{"formula": "penroseite (NiSe2)", "xc": "r2SCAN", "remark": "without scattering by spins", "a-axis lattice thermal conductivity at 300 K (r2SCAN, phonon BTE) [W m⁻¹ K⁻¹]": 9.26, "BTE-calculated b-direction phonon thermal conductivity κ_ph at 300 K in r2SCAN [W m⁻¹ K⁻¹]": 9.26, "lattice thermal conductivity along the c axis at 300 K (BTE, r2SCAN) [W m⁻¹ K⁻¹]": 9.26, "isotope-pure κ_ph at T = 300 K, averaged over directions (BTE, r2SCAN) [W m⁻¹ K⁻¹]": 10.08, "lattice thermal conductivity along the most conductive direction at 300 K (BTE, r2SCAN) [W m⁻¹ K⁻¹]": 9.26}
{"formula": "Cs2InGaTe4", "sg": "Cc", "xc": "r²SCAN+rVV10", "a-axis lattice thermal conductivity at 300 K (r2SCAN, phonon BTE) [W m⁻¹ K⁻¹]": 0.30, "BTE-calculated b-direction phonon thermal conductivity κ_ph at 300 K in r2SCAN [W m⁻¹ K⁻¹]": 0.31, "lattice thermal conductivity along the c axis at 300 K (BTE, r2SCAN) [W m⁻¹ K⁻¹]": 0.18, "cutoff MFP giving half of the total lattice thermal conductivity at 300 K by the BTE with the r2SCAN meta-GGA [nm]": 12.8, "isotope-pure κ_ph at T = 300 K, averaged over directions (BTE, r2SCAN) [W m⁻¹ K⁻¹]": 0.26, "four-phonon scattering fraction for heat-carrying modes at 300 K from the Boltzmann transport equation with r2SCAN [%]": 23.9}
{"formula": "Y2TeS2", "sg": "Immm", "xc": "r²SCAN+rVV10", "a-axis lattice thermal conductivity at 300 K (r2SCAN, phonon BTE) [W m⁻¹ K⁻¹]": 5.40, "BTE-calculated b-direction phonon thermal conductivity κ_ph at 300 K in r2SCAN [W m⁻¹ K⁻¹]": 5.72, "lattice thermal conductivity along the c axis at 300 K (BTE, r2SCAN) [W m⁻¹ K⁻¹]": 3.62, "cutoff MFP giving half of the total lattice thermal conductivity at 300 K by the BTE with the r2SCAN meta-GGA [nm]": 22.9, "isotope-pure κ_ph at T = 300 K, averaged over directions (BTE, r2SCAN) [W m⁻¹ K⁻¹]": 4.97, "four-phonon scattering fraction for heat-carrying modes at 300 K from the Boltzmann transport equation with r2SCAN [%]": 23.9}
{"formula": "AgCd2AlTe4", "sg": "I-42m", "xc": "r2SCAN", "a-axis lattice thermal conductivity at 300 K (r2SCAN, phonon BTE) [W m⁻¹ K⁻¹]": 2.33, "BTE-calculated b-direction phonon thermal conductivity κ_ph at 300 K in r2SCAN [W m⁻¹ K⁻¹]": 2.33, "lattice thermal conductivity along the c axis at 300 K (BTE, r2SCAN) [W m⁻¹ K⁻¹]": 2.30, "cutoff MFP giving half of the total lattice thermal conductivity at 300 K by the BTE with the r2SCAN meta-GGA [nm]": 115.0, "isotope-pure κ_ph at T = 300 K, averaged over directions (BTE, r2SCAN) [W m⁻¹ K⁻¹]": 2.33, "four-phonon scattering fraction for heat-carrying modes at 300 K from the Boltzmann transport equation with r2SCAN [%]": 23.8}
{"formula": "rock-salt ScN", "xc": "r2SCAN", "a-axis lattice thermal conductivity at 300 K (r2SCAN, phonon BTE) [W m⁻¹ K⁻¹]": 39.38, "BTE-calculated b-direction phonon thermal conductivity κ_ph at 300 K in r2SCAN [W m⁻¹ K⁻¹]": 39.38, "lattice thermal conductivity along the c axis at 300 K (BTE, r2SCAN) [W m⁻¹ K⁻¹]": 39.38, "cutoff MFP giving half of the total lattice thermal conductivity at 300 K by the BTE with the r2SCAN meta-GGA [nm]": 46.1, "isotope-pure κ_ph at T = 300 K, averaged over directions (BTE, r2SCAN) [W m⁻¹ K⁻¹]": 39.40, "four-phonon scattering fraction for heat-carrying modes at 300 K from the Boltzmann transport equation with r2SCAN [%]": 5.2, "observed": "thermal conductivity = 27.9 W/(m K) (cubic)"}
{"formula": "double perovskite Ca2InSbO6", "xc": "r2SCAN", "a-axis lattice thermal conductivity at 300 K (r2SCAN, phonon BTE) [W m⁻¹ K⁻¹]": 4.90, "BTE-calculated b-direction phonon thermal conductivity κ_ph at 300 K in r2SCAN [W m⁻¹ K⁻¹]": 4.91, "lattice thermal conductivity along the c axis at 300 K (BTE, r2SCAN) [W m⁻¹ K⁻¹]": 5.26, "cutoff MFP giving half of the total lattice thermal conductivity at 300 K by the BTE with the r2SCAN meta-GGA [nm]": 35.6, "isotope-pure κ_ph at T = 300 K, averaged over directions (BTE, r2SCAN) [W m⁻¹ K⁻¹]": 5.02, "four-phonon scattering fraction for heat-carrying modes at 300 K from the Boltzmann transport equation with r2SCAN [%]": 13.4}
{"formula": "CsPt2S3", "sg": "R-3m", "xc": "r2SCAN", "a-axis lattice thermal conductivity at 300 K (r2SCAN, phonon BTE) [W m⁻¹ K⁻¹]": 3.74, "BTE-calculated b-direction phonon thermal conductivity κ_ph at 300 K in r2SCAN [W m⁻¹ K⁻¹]": 3.74, "lattice thermal conductivity along the c axis at 300 K (BTE, r2SCAN) [W m⁻¹ K⁻¹]": 0.50, "cutoff MFP giving half of the total lattice thermal conductivity at 300 K by the BTE with the r2SCAN meta-GGA [nm]": 17.8, "isotope-pure κ_ph at T = 300 K, averaged over directions (BTE, r2SCAN) [W m⁻¹ K⁻¹]": 2.70, "four-phonon scattering fraction for heat-carrying modes at 300 K from the Boltzmann transport equation with r2SCAN [%]": 13.8}
{"formula": "ZnCN2", "sg": "I-42d", "xc": "r2SCAN", "a-axis lattice thermal conductivity at 300 K (r2SCAN, phonon BTE) [W m⁻¹ K⁻¹]": 5.95, "BTE-calculated b-direction phonon thermal conductivity κ_ph at 300 K in r2SCAN [W m⁻¹ K⁻¹]": 5.95, "lattice thermal conductivity along the c axis at 300 K (BTE, r2SCAN) [W m⁻¹ K⁻¹]": 7.11, "cutoff MFP giving half of the total lattice thermal conductivity at 300 K by the BTE with the r2SCAN meta-GGA [nm]": 46.1, "isotope-pure κ_ph at T = 300 K, averaged over directions (BTE, r2SCAN) [W m⁻¹ K⁻¹]": 6.42, "four-phonon scattering fraction for heat-carrying modes at 300 K from the Boltzmann transport equation with r2SCAN [%]": 31.0}
{"formula": "MgHg2Te3", "sg": "Cc", "xc": "r²SCAN+rVV10", "a-axis lattice thermal conductivity at 300 K (r2SCAN, phonon BTE) [W m⁻¹ K⁻¹]": 0.42, "BTE-calculated b-direction phonon thermal conductivity κ_ph at 300 K in r2SCAN [W m⁻¹ K⁻¹]": 0.37, "lattice thermal conductivity along the c axis at 300 K (BTE, r2SCAN) [W m⁻¹ K⁻¹]": 0.45, "cutoff MFP giving half of the total lattice thermal conductivity at 300 K by the BTE with the r2SCAN meta-GGA [nm]": 20.5, "isotope-pure κ_ph at T = 300 K, averaged over directions (BTE, r2SCAN) [W m⁻¹ K⁻¹]": 0.42, "four-phonon scattering fraction for heat-carrying modes at 300 K from the Boltzmann transport equation with r2SCAN [%]": 37.1}
{"formula": "orthorhombic CaHfO3", "sg": "Pnma", "xc": "r2SCAN", "a-axis lattice thermal conductivity at 300 K (r2SCAN, phonon BTE) [W m⁻¹ K⁻¹]": 4.47, "BTE-calculated b-direction phonon thermal conductivity κ_ph at 300 K in r2SCAN [W m⁻¹ K⁻¹]": 5.04, "lattice thermal conductivity along the c axis at 300 K (BTE, r2SCAN) [W m⁻¹ K⁻¹]": 5.24, "cutoff MFP giving half of the total lattice thermal conductivity at 300 K by the BTE with the r2SCAN meta-GGA [nm]": 31.3, "isotope-pure κ_ph at T = 300 K, averaged over directions (BTE, r2SCAN) [W m⁻¹ K⁻¹]": 4.95, "four-phonon scattering fraction for heat-carrying modes at 300 K from the Boltzmann transport equation with r2SCAN [%]": 10.0}
{"formula": "Er2TeS2", "sg": "Immm", "xc": "r²SCAN+rVV10", "a-axis lattice thermal conductivity at 300 K (r2SCAN, phonon BTE) [W m⁻¹ K⁻¹]": 5.12, "BTE-calculated b-direction phonon thermal conductivity κ_ph at 300 K in r2SCAN [W m⁻¹ K⁻¹]": 4.78, "lattice thermal conductivity along the c axis at 300 K (BTE, r2SCAN) [W m⁻¹ K⁻¹]": 2.65, "cutoff MFP giving half of the total lattice thermal conductivity at 300 K by the BTE with the r2SCAN meta-GGA [nm]": 18.8, "isotope-pure κ_ph at T = 300 K, averaged over directions (BTE, r2SCAN) [W m⁻¹ K⁻¹]": 4.24, "four-phonon scattering fraction for heat-carrying modes at 300 K from the Boltzmann transport equation with r2SCAN [%]": 25.5}
{"formula": "stannite-type CuZn2InS4", "xc": "r²SCAN+rVV10", "a-axis lattice thermal conductivity at 300 K (r2SCAN, phonon BTE) [W m⁻¹ K⁻¹]": 14.56, "BTE-calculated b-direction phonon thermal conductivity κ_ph at 300 K in r2SCAN [W m⁻¹ K⁻¹]": 14.56, "lattice thermal conductivity along the c axis at 300 K (BTE, r2SCAN) [W m⁻¹ K⁻¹]": 14.15, "cutoff MFP giving half of the total lattice thermal conductivity at 300 K by the BTE with the r2SCAN meta-GGA [nm]": 218.6, "isotope-pure κ_ph at T = 300 K, averaged over directions (BTE, r2SCAN) [W m⁻¹ K⁻¹]": 14.67, "four-phonon scattering fraction for heat-carrying modes at 300 K from the Boltzmann transport equation with r2SCAN [%]": 18.4}
{"formula": "K3Cu3P2", "sg": "R-3m", "xc": "r2SCAN", "a-axis lattice thermal conductivity at 300 K (r2SCAN, phonon BTE) [W m⁻¹ K⁻¹]": 1.25, "BTE-calculated b-direction phonon thermal conductivity κ_ph at 300 K in r2SCAN [W m⁻¹ K⁻¹]": 1.25, "lattice thermal conductivity along the c axis at 300 K (BTE, r2SCAN) [W m⁻¹ K⁻¹]": 1.06, "cutoff MFP giving half of the total lattice thermal conductivity at 300 K by the BTE with the r2SCAN meta-GGA [nm]": 11.3, "isotope-pure κ_ph at T = 300 K, averaged over directions (BTE, r2SCAN) [W m⁻¹ K⁻¹]": 1.19, "four-phonon scattering fraction for heat-carrying modes at 300 K from the Boltzmann transport equation with r2SCAN [%]": 25.9}
{"formula": "BeGeN2", "sg": "Pna21", "xc": "r²SCAN+rVV10", "a-axis lattice thermal conductivity at 300 K (r2SCAN, phonon BTE) [W m⁻¹ K⁻¹]": 69.07, "BTE-calculated b-direction phonon thermal conductivity κ_ph at 300 K in r2SCAN [W m⁻¹ K⁻¹]": 73.23, "lattice thermal conductivity along the c axis at 300 K (BTE, r2SCAN) [W m⁻¹ K⁻¹]": 72.61, "cutoff MFP giving half of the total lattice thermal conductivity at 300 K by the BTE with the r2SCAN meta-GGA [nm]": 333.5, "isotope-pure κ_ph at T = 300 K, averaged over directions (BTE, r2SCAN) [W m⁻¹ K⁻¹]": 84.65, "four-phonon scattering fraction for heat-carrying modes at 300 K from the Boltzmann transport equation with r2SCAN [%]": 1.0}
{"formula": "Ga2GeO5", "sg": "I41/amd", "xc": "r2SCAN", "a-axis lattice thermal conductivity at 300 K (r2SCAN, phonon BTE) [W m⁻¹ K⁻¹]": 5.53, "BTE-calculated b-direction phonon thermal conductivity κ_ph at 300 K in r2SCAN [W m⁻¹ K⁻¹]": 5.53, "lattice thermal conductivity along the c axis at 300 K (BTE, r2SCAN) [W m⁻¹ K⁻¹]": 2.20, "cutoff MFP giving half of the total lattice thermal conductivity at 300 K by the BTE with the r2SCAN meta-GGA [nm]": 6.1, "isotope-pure κ_ph at T = 300 K, averaged over directions (BTE, r2SCAN) [W m⁻¹ K⁻¹]": 4.43, "four-phonon scattering fraction for heat-carrying modes at 300 K from the Boltzmann transport equation with r2SCAN [%]": 18.2}
{"formula": "Ca3Sb2", "sg": "Ia-3", "xc": "r2SCAN", "a-axis lattice thermal conductivity at 300 K (r2SCAN, phonon BTE) [W m⁻¹ K⁻¹]": 2.34, "BTE-calculated b-direction phonon thermal conductivity κ_ph at 300 K in r2SCAN [W m⁻¹ K⁻¹]": 2.34, "lattice thermal conductivity along the c axis at 300 K (BTE, r2SCAN) [W m⁻¹ K⁻¹]": 2.34, "cutoff MFP giving half of the total lattice thermal conductivity at 300 K by the BTE with the r2SCAN meta-GGA [nm]": 72.4, "isotope-pure κ_ph at T = 300 K, averaged over directions (BTE, r2SCAN) [W m⁻¹ K⁻¹]": 2.36, "four-phonon scattering fraction for heat-carrying modes at 300 K from the Boltzmann transport equation with r2SCAN [%]": 4.0}